Calculated properties

CaAl2SiO6 (C2)
functional: DFT (r2SCAN)
position of the strongest Raman peak: 665 cm^-1
% of total integrated Raman intensity in the dominant peak: 17
scattering efficiency per unit path length and solid angle of the strongest Raman peak: 9.9 ×10⁻⁹ per cm per sr
summed Raman efficiency ΣS_i (all peaks): 60 ×10⁻⁹ per cm per sr
directionally averaged high-frequency permittivity: 2.98

Nb3O7F (Cm)
functional: DFT (r2SCAN)
position of the strongest Raman peak: 668 cm^-1
% of total integrated Raman intensity in the dominant peak: 32
scattering efficiency per unit path length and solid angle of the strongest Raman peak: 1600 ×10⁻⁹ per cm per sr
summed Raman efficiency ΣS_i (all peaks): 5000 ×10⁻⁹ per cm per sr
directionally averaged high-frequency permittivity: 5.02

Ti3O3N2 (Cm)
functional: DFT (r2SCAN)
position of the strongest Raman peak: 201 cm^-1
% of total integrated Raman intensity in the dominant peak: 12
scattering efficiency per unit path length and solid angle of the strongest Raman peak: 1500 ×10⁻⁹ per cm per sr
summed Raman efficiency ΣS_i (all peaks): 13000 ×10⁻⁹ per cm per sr
directionally averaged high-frequency permittivity: 7.68

In2Se2S (I41md)
functional: r²SCAN+rVV10 and r²SCAN
position of the strongest Raman peak: 200 cm^-1
% of total integrated Raman intensity in the dominant peak: 25
scattering efficiency per unit path length and solid angle of the strongest Raman peak: 730 ×10⁻⁹ per cm per sr
summed Raman efficiency ΣS_i (all peaks): 2900 ×10⁻⁹ per cm per sr
directionally averaged high-frequency permittivity: 4.93

Ba2PO3N (Pnma)
functional: DFT (r2SCAN)
position of the strongest Raman peak: 1040 cm^-1
% of total integrated Raman intensity in the dominant peak: 21
scattering efficiency per unit path length and solid angle of the strongest Raman peak: 61 ×10⁻⁹ per cm per sr
summed Raman efficiency ΣS_i (all peaks): 290 ×10⁻⁹ per cm per sr
directionally averaged high-frequency permittivity: 3.62

BaHf(BO3)2 (R-3c)
functional: DFT (r2SCAN)
position of the strongest Raman peak: 383 cm^-1
% of total integrated Raman intensity in the dominant peak: 21
scattering efficiency per unit path length and solid angle of the strongest Raman peak: 39 ×10⁻⁹ per cm per sr
summed Raman efficiency ΣS_i (all peaks): 180 ×10⁻⁹ per cm per sr
directionally averaged high-frequency permittivity: 3.20

BaGa2As2 (P21/c)
functional: r²SCAN+rVV10 and r²SCAN
position of the strongest Raman peak: 163 cm^-1
% of total integrated Raman intensity in the dominant peak: 38
scattering efficiency per unit path length and solid angle of the strongest Raman peak: 5000 ×10⁻⁹ per cm per sr
summed Raman efficiency ΣS_i (all peaks): 13000 ×10⁻⁹ per cm per sr
directionally averaged high-frequency permittivity: 11.51

WMo3Se8 (P-6m2)
functional: r²SCAN+rVV10 and r²SCAN
position of the strongest Raman peak: 247 cm^-1
% of total integrated Raman intensity in the dominant peak: 46
scattering efficiency per unit path length and solid angle of the strongest Raman peak: 2200 ×10⁻⁹ per cm per sr
summed Raman efficiency ΣS_i (all peaks): 4700 ×10⁻⁹ per cm per sr
directionally averaged high-frequency permittivity: 12.59

AuBrF6 (P21)
functional: r²SCAN+rVV10 and r²SCAN
position of the strongest Raman peak: 635 cm^-1
% of total integrated Raman intensity in the dominant peak: 21
scattering efficiency per unit path length and solid angle of the strongest Raman peak: 280 ×10⁻⁹ per cm per sr
summed Raman efficiency ΣS_i (all peaks): 1300 ×10⁻⁹ per cm per sr
directionally averaged high-frequency permittivity: 2.83

RbBi(SCN)4 (P21212)
functional: DFT (r2SCAN)
position of the strongest Raman peak: 89 cm^-1
% of total integrated Raman intensity in the dominant peak: 23
scattering efficiency per unit path length and solid angle of the strongest Raman peak: 1300 ×10⁻⁹ per cm per sr
summed Raman efficiency ΣS_i (all peaks): 5400 ×10⁻⁹ per cm per sr
directionally averaged high-frequency permittivity: 3.97

NbP (P-6m2)
functional: DFT (r2SCAN)
position of the strongest Raman peak: 366 cm^-1

Ga5P3Se2S (Pmm2)
functional: DFT (r2SCAN)
position of the strongest Raman peak: 112 cm^-1
% of total integrated Raman intensity in the dominant peak: 38
scattering efficiency per unit path length and solid angle of the strongest Raman peak: 1700 ×10⁻⁹ per cm per sr
summed Raman efficiency ΣS_i (all peaks): 4600 ×10⁻⁹ per cm per sr
directionally averaged high-frequency permittivity: 7.84